Compound; Space group; Functional; Result
Ba2MgS2Br2; I4/mmm; PET-OMat-S (machine-learned potential); "unit cell volume 421.0 Å³; number of atoms in the cell 14; volume per atom 30.07 Å³"
NaTlV2O4(PO4)2; P-1; HSE06; conventional cell volume (36 atoms) 519.8 Å³
Ta55Sb8Se10; C2; r²SCAN; "cell volume V 2809 Å³; number of atoms in the cell 146; volume per atom 19.24 Å³"
Y5Ni9Ga3; P3m1; r²SCAN; "unit cell volume 276.9 Å³; number of atoms in the cell 17"
MnFe2Cd; P4/mmm; r²SCAN; unit cell volume (Z = 1) 58.74 Å³
InGaAl2N4; I-4; PBE; "unit cell volume 193.6 Å³; number of formula units Z 2; volume per atom 12.10 Å³"
HfGeO4; P-4m2; PBE; "conventional cell volume 65.53 Å³; number of formula units Z 1"
inverse spinel iron orthotitanate; Imma; PBE+U; "volume of the conventional unit cell 321.4 Å³; number of formula units Z 4"
hexagonal close-packed osmium; -; r²SCAN; "conventional cell volume 28.02 Å³; number of atoms in the cell 2; volume per atom 14.01 Å³"
PdCoNi4; Pmmm; SevenNet-l3i5 (machine-learned potential); "conventional cell volume 69.78 Å³; number of formula units Z 1"
ScHfFeGe2; C2/m; PBEsol; "conventional cell volume 324.2 Å³; number of formula units Z 4"
Zr3SnSi4S2O14; Pm; r²SCAN; "unit cell volume 300.6 Å³; number of formula units Z 1; volume per atom 12.52 Å³"
AgHg2AlTe4; I-42m; r²SCAN+rVV10; conventional cell volume (Z = 2) 519.2 Å³
Mn5FeCo6; Cmmm; r²SCAN; "unit cell volume (24 atoms) 274.6 Å³; volume per atom 11.44 Å³"
Fe2RuO6; Pbcn; r²SCAN+U; "volume of the conventional unit cell 370.1 Å³; number of atoms in the cell 36"
thorium tungstate; P422; r²SCAN; "unit-cell volume 158.1 Å³; number of formula units Z 1"